First-principles data

According to r2SCAN+D3(BJ), ordered In₀.₂₅Al₀.₇₅Se in P6₃mc has a lowest optical phonon at the zone centre (negative if imaginary) of 12.22 cm⁻¹.
According to HSEsol, Ti2FeIr2PtAl2 in P-4m2 has a lowest optical phonon at the zone centre (negative if imaginary) of 97.60 cm⁻¹.
According to DFT (PBEsol), MgHg2Zn3O6 in P3m1 has a lowest optical phonon at the zone centre (negative if imaginary) of 11.85 cm⁻¹.
According to SevenNet-l3i5+D3(BJ) (machine-learned potential), Zn₆S₃Se₂Te in P3m1 (-0.75% biaxial strain in the (0001) plane) has a lowest optical phonon at the zone centre (negative if imaginary) of 22.45 cm⁻¹.
At the PET-OMat-S (machine-learned potential) level, Pd₃Ga₂ in I4/mmm shows a lowest optical phonon at the zone centre (negative if imaginary) of 64.42 cm⁻¹.
At the r2SCAN meta-GGA level, ordered Ba₀.₅Sr₀.₅In₀.₂₅Ga₀.₇₅Al in I4mm (+3% shear strain between [110] and [001]) shows a lowest optical phonon at the zone centre (negative if imaginary) of 65.56 cm⁻¹.
According to DFT (PBEsol), LiIrTe2 in P-3m1 has a lowest optical phonon at the zone centre (negative if imaginary) of 147.9 cm⁻¹.
At the r2SCAN meta-GGA level, Ta₅Rh in P4/mmm (-1% biaxial strain in the (001) plane) shows a lowest optical phonon at the zone centre (negative if imaginary) of 74.90 cm⁻¹.
According to PET-OMat-S (machine-learned potential), Ni₂CuGa in P4/mmm (+2.25% shear strain between [110] and [001]) has a lowest optical phonon at the zone centre (negative if imaginary) of 149.7 cm⁻¹.
According to r2SCAN meta-GGA, ordered InP₀.₂₅As₀.₂₅Sb₀.₅ in R3m (at 1.5 GPa) has a lowest optical phonon at the zone centre (negative if imaginary) of 28.27 cm⁻¹.
At the MACE-MPA-0 (machine-learned potential) level, strontium hafnium oxide in Cmcm shows a lowest optical phonon at the zone centre (negative if imaginary) of 59.86 cm⁻¹.
According to r2SCAN meta-GGA, SrPd₅ in P6/mmm has a lowest optical phonon at the zone centre (negative if imaginary) of 61.20 cm⁻¹.
At the HSE06 hybrid DFT level, B₄P₂BiSb in P4̄m2 shows a lowest optical phonon at the zone centre (negative if imaginary) of 94.11 cm⁻¹.
According to DFT (PBEsol), Rh₃Al₅ in P4mm has a lowest optical phonon at the zone centre (negative if imaginary) of 63.12 cm⁻¹, a resistivity from phonons at 300 K (in the basal plane) of 10.38 μΩ cm, a resistivity from phonons at 300 K (along c) of 26.50 μΩ cm, an electron-phonon coupling constant λ of 0.348 and an electrons' mean free path at 300 K of 9.129 nm.
At the DFT (PBEsol) level, MnFeInGa in Pmmm (-2% biaxial strain in the (010) plane) shows a lowest optical phonon at the zone centre (negative if imaginary) of 110.3 cm⁻¹.
According to r2SCAN meta-GGA, Sc2InN3 in Immm has a lowest optical phonon at the zone centre (negative if imaginary) of 141.4 cm⁻¹, a mean lattice thermal conductivity at 300 K of 15.80 W/(m K) and a mean lattice thermal conductivity at 300 K with a single isotope of each element of 15.82 W/(m K).
At the MACE-MPA-0 (machine-learned potential) level, BaGaAlSe₄ in P4/nbm shows a lowest optical phonon at the zone centre (negative if imaginary) of 35.57 cm⁻¹.
At the MEAM (force field) level, VPt₃ in Pm3̄m (+3% uniaxial strain along [001]) shows a lowest optical phonon at the zone centre (negative if imaginary) of 118.7 cm⁻¹.
At the DFT (PBEsol) level, cadmium(II) telluride (+2.25% shear strain between [001] and [110]) shows a lowest optical phonon at the zone centre (negative if imaginary) of 140.5 cm⁻¹.
According to optB88-vdW, LaAg₅ in P6/mmm has a lowest optical phonon at the zone centre (negative if imaginary) of -31.51 cm⁻¹.
According to DFT (PBEsol), LiRuIn₂ in Fm3̄m has a lowest optical phonon at the zone centre (negative if imaginary) of 147.0 cm⁻¹, an electron-phonon coupling constant λ of 0.307 and an electrons' mean free path at 300 K of 10.41 nm.
At the r2SCAN+D3(BJ) level, HfSn₂S₅Se in P3m1 (on the lattice of HfTi2S5Se) shows a lowest optical phonon at the zone centre (negative if imaginary) of 26.29 cm⁻¹.
According to HSE03, RbK4AuP2 in R-3m has a lowest optical phonon at the zone centre (negative if imaginary) of 43.47 cm⁻¹.
At the PET-OMat-S (machine-learned potential) level, TiCoCuAl in Pmmm shows a lowest optical phonon at the zone centre (negative if imaginary) of 94.56 cm⁻¹.